Simulation summary

Within r²SCAN, CdPb2SnTe4 (P2/m, monoclinic) is found to have a cell volume of 259.5 Å³, a number of formula units Z of 1 and a volume per atom of 32.44 Å³.

Nb4Au3 (P6/mmm, hexagonal) was studied in r²SCAN, where its unit cell volume equals 124.9 Å³, its number of formula units Z equals 1 and its volume per atom equals 17.84 Å³.

Within r2SCAN+rVV10, Tl3Co(OH)12 (R-3, rhombohedral) is found to have a cell volume (hexagonal axes, Z = 3) of 744.2 Å³.

LuMnHg2 (P4/mmm, tetragonal) was studied in GGA-PBEsol, where its cell volume V (Z = 1) equals 80.23 Å³ and its volume per atom equals 20.06 Å³.

Na2Pd(CN)4 (I-4, tetragonal) was studied in HSE, where its unit-cell volume equals 425.3 Å³ and its number of atoms in the cell equals 22.

NaYS2 (sodium yttrium sulfide) (R-3m, rhombohedral) was studied in GGA-PBE, where its volume of the unit cell (hexagonal axes) equals 274.5 Å³, its number of formula units Z equals 3 and its volume per atom equals 22.88 Å³.

Sc3Zr3FeSb2 (P-62m, hexagonal) was studied in r²SCAN, where its unit-cell volume equals 193.3 Å³, its number of atoms in the cell equals 9 and its volume per atom equals 21.48 Å³.

RbNdTe4 (P4/nbm, tetragonal) was studied in r²SCAN, where its unit-cell volume (Z = 2) equals 448.3 Å³ and its volume per atom equals 37.36 Å³.

Within SevenNet-l3i5 (machine-learned potential), Rh5Pt (P4/mmm) is found to have a unit-cell volume (Z = 1) of 86.54 Å³.

Within r²SCAN, V2CrCo (P4/mmm) (remark: doubtful) is found to have a volume of the unit cell (Z = 1) of 48.38 Å³.

Within HSE, CuAl4 (R-3m, rhombohedral) is found to have a unit cell volume (hexagonal axes, Z = 3) of 229.2 Å³ and a volume per atom of 15.28 Å³.

Within PET-OMAD-S (machine-learned potential), ZrHf3CN3 (Amm2, orthorhombic) is found to have a unit cell volume of 186.9 Å³ and a number of formula units Z of 2.